Computed values

Q: What does r2SCAN+rVV10 with HSE06 band edges give for PtSSe on HfS2?
A: The CBO (PtSSe relative to HfS2) is 0.924 eV.

Task: estimate the r2SCAN+rVV10 with HSE06 band edges result for the WSSe/ZrS2 vdW heterojunction.
Answer: CBO (WSSe relative to ZrS2) 1.63 eV

Task: estimate the r2SCAN+rVV10 with HSE06 band edges result for the ZrNBr/SnS2 vdW heterojunction.
Answer: CBO (ZrNBr relative to SnS2) 0.505 eV

Q: What does r2SCAN+rVV10 with HSE06 band edges give for SrFI on Bi2Te2Se?
A: The CBO (SrFI relative to Bi2Te2Se) is 3.15 eV.

Task: estimate the r2SCAN+rVV10 with HSE06 band edges result for the LaOI/WS2 vdW heterojunction.
Answer: CBO (LaOI relative to WS2) 1.32 eV